Simulation summary

RbIn4I5 in I4/m, +2.25% biaxial strain in the (001) plane by DFT-LDA -> calculated minimum direct band gap 1.364 eV
C4H8N2O2Se in No. 2, +3% uniaxial strain along [010], other dimensions held by DFT-LDA -> calculated minimum direct band gap 2.528 eV
GaAl2P3 in No. 119 by SOGGA11-X (remark: doubtful: the pseudopotential, basis or grid may have caused an error) -> calculated minimum direct band gap 4.345 eV
ScAlN2 in No. 115, at 6 GPa by vdW-DF2 -> calculated minimum direct band gap 3.022 eV
Cs2Zn3Zr2S8 in No. 2 by HSE06 hybrid DFT -> calculated minimum direct band gap 2.915 eV
CdAlF5 in No. 71 by HSE06 hybrid DFT -> calculated minimum direct band gap 7.208 eV, median of the energy distribution of optical transitions 18.01 eV
Pb5CdSe6 in No. 164, at 2 GPa by PBE0-1/3 -> calculated minimum direct band gap 1.629 eV
Na2CuAsO4 in No. 1, on the lattice of Ag2CuAsO4 by r2SCAN meta-GGA -> calculated minimum direct band gap 0.941 eV